Calculated properties

1. HgGaSbTe (space group R3m, rhombohedral): r2SCAN+rVV10 free path beyond which half of the heat is carried at 300 K by the Boltzmann equation in r2SCAN 14.2 nm, share of the heat-carrying phonons' scattering that is by four-phonon collisions at 300 K by the Boltzmann equation in r2SCAN 30.3 %
2. CuHgInTe₃ (space group Cm, monoclinic): DFT (r2SCAN) free path beyond which half of the heat is carried at 300 K by the Boltzmann equation in r2SCAN 79.3 nm, share of the heat-carrying phonons' scattering that is by four-phonon collisions at 300 K by the Boltzmann equation in r2SCAN 24.0 %
3. LiCoSbO₄ (space group Imma, orthorhombic): DFT (r2SCAN) free path beyond which half of the heat is carried at 300 K by the Boltzmann equation in r2SCAN 53.2 nm, share of the heat-carrying phonons' scattering that is by four-phonon collisions at 300 K by the Boltzmann equation in r2SCAN 3.9 %
4. InSbTe₃ (space group R3m, rhombohedral): r2SCAN+rVV10 free path beyond which half of the heat is carried at 300 K by the Boltzmann equation in r2SCAN 10.0 nm, mean lattice thermal conductivity with one isotope of each element at 300 K by the Boltzmann equation in r2SCAN 0.75 W/(m K), share of the heat-carrying phonons' scattering that is by four-phonon collisions at 300 K by the Boltzmann equation in r2SCAN 12.0 %, lattice thermal conductivity in its best direction at 300 K by the Boltzmann equation in r2SCAN 0.98 W/(m K)
5. ZnBe₂S₃ (space group Fdd2, orthorhombic): DFT (r2SCAN) free path beyond which half of the heat is carried at 300 K by the Boltzmann equation in r2SCAN 346.4 nm, mean lattice thermal conductivity with one isotope of each element at 300 K by the Boltzmann equation in r2SCAN 20.51 W/(m K), share of the heat-carrying phonons' scattering that is by four-phonon collisions at 300 K by the Boltzmann equation in r2SCAN 4.6 %, rise in the lattice thermal conductivity in r2SCAN at 300 K with one isotope of each element 3.4 %